According to DFT-PBEsol, BaHSeI in Cmc21, no. 36 has a unit cell volume of 544.4 Å³ and a number of formula units Z of 4. At the DFT-r2SCAN level, Li3Au13 in Im-3m shows a unit cell volume (Z = 2) of 533.4 Å³. According to DFT-HSE06, LaIrCo2 in C2/m, no. 12 has a unit cell volume (8 atoms) of 158.5 Å³. At the DFT-r2SCAN level, Sr5GeAs2 in Pnma, no. 62 shows a unit cell volume of 1054 Å³, a number of formula units Z of 4 and a volume per atom of 32.94 Å³. At the DFT-PBE level, Nb2CoFeS2 in Pm shows a unit cell volume of 90.06 Å³, a number of formula units Z of 1 and a volume per atom of 15.01 Å³. According to rev-vdW-DF2, boric oxide in R-3c, no. 167 has a unit cell volume (hexagonal axes) of 299.3 Å³ and a number of formula units Z of 6. At the MACE-MPA-0 (machine-learned potential) level, KBiGe2O6 in I-42m, no. 121 shows a unit cell volume (20 atoms) of 229.2 Å³. According to r2SCAN+D3(BJ)-ATM, K6OPo2 in P-3m1 has a unit cell volume of 301.7 Å³, a number of atoms in the cell of 9 and a volume per atom of 33.52 Å³. According to HSE06+D3, AuS2Br in C2221 has a unit cell volume of 431.9 Å³ and a number of formula units Z of 4. According to DFT-PBEsol, ZrVTe8 in P422 has a unit cell volume (10 atoms) of 283.2 Å³. According to DFT-r2SCAN, Ca2AuZnGe2 in Pmc21, no. 26 has a unit cell volume (Z = 2) of 248.4 Å³ and a volume per atom of 20.70 Å³. According to DFT-r2SCAN, Ta3PdZn2 in P4/mmm, no. 123 has a unit cell volume of 96.53 Å³ and a number of atoms in the cell of 6. At the PET-MAD-S 1.6 (machine-learned potential) level, La3AlS6 in R3, no. 146 shows a unit cell volume (hexagonal axes, Z = 3) of 765.7 Å³. At the MACE-MPA-0 (machine-learned potential) level, Li2PbNAs in P4/mmm, no. 123 shows a unit cell volume of 81.48 Å³ and a number of atoms in the cell of 5. According to DFT-r2SCAN, CsKU2Si4O14 in Amm2, no. 38 has a unit cell volume of 736.6 Å³ and a number of formula units Z of 2. According to r2SCAN+rVV10, KTl2BiCl6 in R-3, no. 148 has a unit cell volume (hexagonal axes) of 980.7 Å³ and a number of formula units Z of 3.